At the r2SCAN+rVV10 level, Rb3MnSc2Se6 in C2/m shows a mean Bader basin volume (Rb) of 26.9 Å³, a mean Bader basin volume (Mn) of 11.9 Å³, a mean Bader basin volume (Sc) of 11.0 Å³ and a mean Bader basin volume (Se) of 34.2 Å³. According to r2SCAN+rVV10, TlAgI2 in I4/mcm has an energy above hull of 0.0 meV/atom, a cohesive energy of 2.62 eV/atom, a density of 7.14 g/cm³ and a formation energy with spin-orbit coupling of -0.460 eV/atom. At the r²SCAN level, Ba2WO5 in Pnma (at a temperature of 300 K) shows a lattice thermal conductivity of 1.5 W/(m K), an isotopically pure lattice thermal conductivity of 1.5 W/(m K), a lattice thermal conductivity in 100 nm grains of 1.4 W/(m K), a lattice thermal diffusivity of 0.68 mm²/s, an isochoric heat capacity of 2.19 MJ/(m³ K) and a heat capacity weighted anharmonic linewidth percent of frequency of 4.3. According to r2SCAN+U, Mn2Si(P2O7)2 in C2/c has a gap slope with pressure of -21.0 meV/GPa, a calculated gap slope with log volume of 1.21 eV, a calculated least direct gap slope with log volume of 1.63 eV, a log moment slope with log volume of 0.01 and a hydrostatic bulk modulus of 57.6 GPa. According to r²SCAN, LaMg7Zn5 in Imm2 has a colour CIELAB (L*) of 90, a colour CIELAB (a*) of -1, a colour CIELAB (b*) of 3 and a colour CIELAB (C*) of 3. According to r2SCAN+U, SrCaCr(PO4)2 in P-1 has a magnetic moment of 0.00 μB per atom. At the r²SCAN level, YSnF7 in P2_1/c (at a temperature of 600 K) shows a lattice thermal conductivity (a) of 1.5 W/(m K), a lattice thermal conductivity (b) of 1.5 W/(m K) and a lattice thermal conductivity (c) of 1.5 W/(m K). At the r2SCAN+rVV10 level, ordered CdTe0.75Se0.25 in I-42m shows a formation energy of -0.56 eV per atom. According to r²SCAN, CrIr2Al8 in Immm has a volume of 14.7 Å³ per atom. According to r²SCAN, HfTa2Mo in P4/mmm has a mean interband ε2 from 800 to 2500 nm of 29. At the GW (G0W0@HSE06) level, SrSnTi2O6 in R3 shows a calculated smallest direct gap of 4.268 eV. At the GGA-PBEsol level, ordered Ba0.5Sr0.5IrGe3 in Amm2 shows a lowest optical phonon at the zone centre (negative if imaginary) of 81.20 cm⁻¹.